- amorphous tantalum zirconium oxide (Zr/(Ta+Zr) = 0.16): r²SCAN+rVV10 (remark: a learned potential made the glass) density 7.30 g/cm³
- Heusler Cu2HfAl in Fm-3m: BEEF-vdW density 9.12 g/cm³, energy above competing phases 0 meV/atom, states at Fermi level 0.32 per eV per atom
- Si4BC4P in R3m: DFT-r2SCAN density 3.17 g/cm³, energy above competing phases 63 meV/atom, cohesive energy 6.14 eV/atom
- Na3LiCd2Ge2Se8 in P-4: r²SCAN+rVV10 density 4.18 g/cm³, energy above competing phases 19 meV/atom, cohesive energy 3.17 eV/atom
- TaMn7Ni8As8 in F-43m: DFT-r2SCAN density 7.56 g/cm³, energy above competing phases 4 meV/atom, cohesive energy 4.20 eV/atom, states at Fermi level 0.19 per eV per atom
- PbTeSe3 in R3c: r²SCAN+rVV10 density 5.92 g/cm³, energy above competing phases 81 meV/atom, cohesive energy 2.94 eV/atom
- Tl2HgCl8 in C2/m: r²SCAN+rVV10 density 4.95 g/cm³, energy above competing phases 23 meV/atom, cohesive energy 2.34 eV/atom
- Cu2ZnGe in Fm-3m: DFT-r2SCAN density 8.24 g/cm³, energy above competing phases 198 meV/atom, cohesive energy 3.15 eV/atom, states at Fermi level 0.30 per eV per atom
- Mn3Ta8S16 in Pmna: r²SCAN+rVV10 density 7.31 g/cm³, energy above competing phases 0 meV/atom, cohesive energy 5.97 eV/atom, states at Fermi level 0.21 per eV per atom
- MnCoRhSi in P4/nmm: DFT-r2SCAN density 8.43 g/cm³, energy above competing phases -10 meV/atom, cohesive energy 5.13 eV/atom, states at Fermi level 0.23 per eV per atom
- BaRh3Ga2 in P6/mmm: DFT-r2SCAN density 8.85 g/cm³, energy above competing phases -46 meV/atom, cohesive energy 4.67 eV/atom, states at Fermi level 0.39 per eV per atom
- GeSi2N4 in P-3m1: r²SCAN+rVV10 density 4.41 g/cm³, cohesive energy 5.56 eV/atom
- Cu3Cr2F17 in P-1: r²SCAN+U+rVV10 density 3.92 g/cm³, energy above competing phases 33 meV/atom
- Zr4ZnSnC2 in P-6m2: DFT-r2SCAN density 6.76 g/cm³
- amorphous Zr81Y19 oxynitride with 36% N: r²SCAN+rVV10 (remark: a learned potential made the glass) density 5.434 g/cm³, Young's modulus 140.682 GPa, mean coordination of the cations 5.974, mean bond length 2.189 Å, formation energy -2.930 eV/atom
- amorphous Si88Ti7Al5 oxide: r²SCAN+rVV10 (remark: a learned potential made the glass) density 2.32 g/cm³
- amorphous Ga–Ge–Te–Se (14 at.% Ga, 29 at.% Ge, 17 at.% Te and 40 at.% Se): r²SCAN+rVV10 (remark: a learned potential made the glass) density 4.89 g/cm³
- BaPd3F9 in C2221: DFT-r2SCAN density 5.04 g/cm³
- CuSeS3 in P21: r²SCAN+rVV10 density 3.78 g/cm³, energy above competing phases 32 meV/atom, cohesive energy 3.31 eV/atom, states at Fermi level 0.32 per eV per atom
- amorphous Al84Nb16 oxide: r²SCAN+rVV10 (remark: a learned potential made the glass) density 3.66 g/cm³
- Zr3N in Cmmm: DFT-r2SCAN density 6.57 g/cm³, cohesive energy 6.51 eV/atom, states at Fermi level 0.496 per eV per atom
- BaY3Te4 in R-3m: r²SCAN+rVV10 density 5.90 g/cm³, energy above competing phases 28 meV/atom, cohesive energy 4.82 eV/atom, states at Fermi level 0.41 per eV per atom
- Zn4BeO5 in Cmc21: DFT-r2SCAN density 5.51 g/cm³, cohesive energy 4.27 eV/atom
- amorphous As26Se74: r²SCAN+rVV10 (remark: a learned potential made the glass) density 4.359 g/cm³, Young's modulus 13.347 GPa, mean coordination 2.257, mean bond length 2.407 Å, formation energy 0.010 eV/atom
- amorphous Si-B-O-N (cation ratio Si:B = 83:17, N/(N+O) = 0.52): r²SCAN+rVV10 (remark: a learned potential made the glass) density 2.693 g/cm³, Young's modulus 159 GPa, mean coordination of the cations 3.85, mean bond length 1.660 Å, formation energy -1.81 eV/atom
- ScZrN in Cm: DFT-r2SCAN density 5.37 g/cm³, energy above competing phases 21 meV/atom, cohesive energy 6.28 eV/atom, states at Fermi level 0.37 per eV per atom
- NbPt3Si in P4/nmm: DFT-r2SCAN density 14.95 g/cm³, energy above competing phases 32 meV/atom, cohesive energy 6.38 eV/atom, states at Fermi level 0.36 per eV per atom
- Y3Sc2GaN6 in C2/m: DFT-HSE06 density 5.559 g/cm³, mean distance to the nearest neighbour 2.251 Å, lattice constant a 10.31 Å, lattice constant b 4.726 Å, lattice constant c 6.569 Å, β of the conventional cell 107.7 °
- MnTiN2 in R-3m: DFT-r2SCAN density 5.71 g/cm³, energy above competing phases 35 meV/atom, cohesive energy 5.61 eV/atom, states at Fermi level 0.41 per eV per atom
- BaSrCaP2 in Cmc21: r²SCAN+rVV10 density 3.47 g/cm³, energy above competing phases 30 meV/atom, cohesive energy 3.98 eV/atom
- hafnium sulfate in Pnma: r²SCAN+rVV10 density 4.90 g/cm³, energy above competing phases -129 meV/atom, cohesive energy 5.35 eV/atom
- zirconium triselenide in P21/m: r²SCAN+rVV10 density 5.66 g/cm³, energy above competing phases -62 meV/atom, cohesive energy 4.76 eV/atom